DFT results

formula & symmetry & system & method & remark & result \\
\hline
(0001)-oriented Cu$_{19}$As$_{2}$ surface & P$\bar{3}$ & - & r2SCAN & - & WF 4.73 eV \\
CdZn$_{4}$O$_{5}$ & C2/m & - & PBEsol & doubtful & m$_{h}$* (harmonic average over directions) 0.776 mₑ \\
Zn$_{2}$Ge$_{2}$As$_{3}$P & C2 & CB electrons & HSE06 with spin–orbit coupling & - & 900 K Seebeck coefficient when doped to 1e+18 carriers per cubic centimeter -608 μV/K; 900 K Seebeck coefficient when doped to 1e+19 carriers per cubic centimeter -414 μV/K; 900 K Seebeck coefficient when doped to 1e+20 carriers per cubic centimeter -240 μV/K; 900 K Seebeck coefficient when doped to 1e+21 carriers per cubic centimeter -110 μV/K \\
amorphous SiNH (atomic ratio Si:N:H = 64:9:27, density 2.388 g/cm³) & - & - & r2SCAN+rVV10 & a learned potential made the glass & Cahill-Pohl lower limit to the thermal conductivity at room temperature 1.2 W m⁻¹ K⁻¹; Cahill minimum lattice thermal conductivity κ$_{min}$ at high temperature 1.6 W m⁻¹ K⁻¹; longitudinal sound velocity 7.55 km/s; shear-wave velocity V$_{S}$ 4.18 km/s \\
Mg3PdAu2Ga3 & P-62m & - & r2SCAN & - & K$_{0}$ 90 GPa \\
Rb2USb2Se6 & C2/m & - & HSE06 & - & theoretical band gap 1.95 eV \\
MgAuCu2 & P4/mmm & V_Mg^0, 32 atoms per supercell, pure elements as reference & PET-MAD-S 1.6 (machine-learned potential) & - & formation energy 1.68 eV \\
gallium(010)/hafnium monosilicide (111) interface & - & - & r2SCAN+rVV10 & - & interface separation energy 2.32 J/m^2; work of adhesion (capped at twice the metal surface energy) 2.32 J/m^2; wetting angle θ 41 deg; interface distance d$_{int}$ 1.09 Å \\